First-principles data

Q: What does DFT (r2SCAN) give for PbSiGe2 (#115)?
A: The unit-cell volume (Z = 1) is 103.9 Å³ and the volume per atom is 25.96 Å³.

Task: estimate the DFT (r2SCAN) result for the gold indium hafnium oxide AuInHfO5 (#160).
Answer: cell volume V (hexagonal axes, Z = 3) 298.8 Å³ and volume per atom 12.45 Å³

Task: estimate the DFT (PBE) result for BaMgS2O7 (#40).
Answer: unit cell volume (Z = 4) 588.3 Å³ and volume per atom 13.37 Å³

Q: What does DFT (r2SCAN) give for the scandium germanide Sc6Ge (#4)?
A: The unit cell volume is 1300 Å³ and the number of atoms in the cell is 56.

Task: estimate the DFT (PBEsol) result for the Cu-In compound CuIn2 (#225).
Answer: volume of the conventional unit cell 245.1 Å³, number of atoms in the cell 12 and volume per atom 20.43 Å³

Q: What does WC give for nickel monogermanide (#198)?
A: The cell volume (Z = 4) is 101.9 Å³.

Q: What does PET-OMat-S (machine-learned potential) give for AgIn2Ga3S4Se4 (#3)?
A: The volume of the conventional unit cell (14 atoms) is 362.2 Å³ and the volume per atom is 25.87 Å³.

Q: What does DFT (PBE) give for the tungsten molybdenum sulfide WMoS6 (#65)?
A: The unit cell volume is 1349 Å³ and the number of formula units Z is 6.

Task: estimate the DFT (r2SCAN) result for α-caustic soda (#63).
Answer: unit cell volume (Z = 4) 125.8 Å³

Q: What does MACE-MPA-0 (machine-learned potential) give for Hg3ZnSe2Te2 (#160)?
A: The conventional cell volume (hexagonal axes) is 772.4 Å³ and the number of formula units Z is 3.

Task: estimate the r2SCAN+rVV10 result for Tl5CmS4 (#12).
Answer: volume of the conventional unit cell 573.0 Å³ and number of atoms in the cell 20

Q: What does DFT (LDA) give for LiGaNCl (#160)?
A: The conventional cell volume (hexagonal axes, Z = 3) is 151.5 Å³.

Q: What does PET-OMat-S (machine-learned potential) give for the Pt-Ag-Cu compound PtAgCu2 (#166)?
A: The cell volume V (hexagonal axes) is 172.5 Å³ and the number of formula units Z is 3.

Task: estimate the DFT (PBEsol) result for the hafnium zirconium nitride HfZr2N (#71).
Answer: volume of the conventional unit cell 140.8 Å³ and number of formula units Z 2

Task: estimate the DFT (r2SCAN) result for the yttrium nickel silicide Y2NiSi2 (#38).
Answer: volume of the conventional unit cell (20 atoms) 394.4 Å³

Task: estimate the DFT (r2SCAN) result for W-phase YMgZn2.
Answer: cell volume (Z = 4) 313.0 Å³ and volume per atom 19.56 Å³

Task: estimate the PBEsol+SOC result for Lu8AsP3Sb4 (#139).
Answer: unit cell volume 763.1 Å³ and number of formula units Z 2

Task: estimate the DFT (r2SCAN) result for the V-W compound V3W (#63).
Answer: conventional cell volume (Z = 4) 222.1 Å³ and volume per atom 13.88 Å³

Task: estimate the r2SCAN+U result for ZnMnO(PO4) (#15).
Answer: cell volume V 361.3 Å³ and number of atoms in the cell 32

Q: What does PET-OMat-S (machine-learned potential) give for the Co-Pt-Al compound CoPtAl2 (#4)?
A: The cell volume V is 108.5 Å³ and the number of formula units Z is 2.

Q: What does DFT (r2SCAN) give for strontium lanthanum gallate (#107)?
A: The unit-cell volume is 186.2 Å³ and the number of atoms in the cell is 14.

Task: estimate the DFT (r2SCAN) result for the sodium calcium nitride NaCa3N (#160).
Answer: cell volume (hexagonal axes, Z = 3) 446.7 Å³

Q: What does PET-OMat-S (machine-learned potential) give for the Hf-Pd compound Hf3Pd (#123)?
A: The volume of the unit cell is 80.51 Å³, the number of formula units Z is 1 and the volume per atom is 20.13 Å³.

Task: estimate the SG4 result for Zr4NbC3N2 (R-3m).
Answer: unit-cell volume (hexagonal axes, Z = 3) 359.3 Å³